DFT results

IrAgPtNiAl4 (space group Amm2) was studied in PET-OMat-S (machine-learned potential), where its unit-cell volume equals 456.8 Å³ and its number of formula units Z equals 4.
RbInS2 (space group I-42d) was studied in DFT (PBEsol), where its unit-cell volume (16 atoms) equals 474.4 Å³.
Within MACE-MPA-0 (machine-learned potential), intermetallic Ru$_2$Pt (space group P$\bar{6}$2m) is found to have a cell volume V (Z = 2) of 85.45 Å³ and a volume per atom of 14.24 Å³.
Sb$_3$GaSe$_4$Te$_2$ (space group Cm) was studied in PET-OMAD-S+D3(BJ) (machine-learned potential) (remark: doubtful: this method may have relaxed the cell to another structure than the given one), where its unit cell volume (20 atoms) equals 499.9 Å³.
PtSi2 (space group Fm-3m) was studied in PET-OMAD-S (machine-learned potential), where its cell volume equals 190.3 Å³, its number of formula units Z equals 4 and its volume per atom equals 15.86 Å³.
Within PET-OMat-S (machine-learned potential), YNiIn2 (space group Cmcm) is found to have a volume of the conventional unit cell of 335.2 Å³, a number of atoms in the cell of 16 and a volume per atom of 20.95 Å³.
Within r2SCAN meta-GGA, lithium lanthanum palladium germanide (LiLaPd$_2$Ge$_2$) (space group P$\bar{3}$m1) is found to have a cell volume of 112.0 Å³ and a number of atoms in the cell of 6.
Within DFT (PBEsol), MnP-type zirconium monotelluride (space group Pnma) is found to have a volume of the conventional unit cell (8 atoms) of 190.1 Å³.
Within r2SCAN+rVV10, silicon(IV) sulfide (space group Pmc2$_1$) is found to have a conventional cell volume (6 atoms) of 129.2 Å³.
intermetallic ZrPtIn (space group P$\bar{6}$2c) was studied in r2SCAN meta-GGA, where its conventional cell volume (Z = 6) equals 351.0 Å³.
Within HSE06 hybrid DFT, intermetallic NbRh$_7$ (space group Fm$\bar{3}$m) is found to have a unit cell volume of 443.7 Å³ and a number of atoms in the cell of 32.
Zr$_3$Se$_4$Te$_2$ (space group C2/m) was studied in rev-vdW-DF2, where its unit cell volume equals 485.9 Å³ and its number of atoms in the cell equals 18.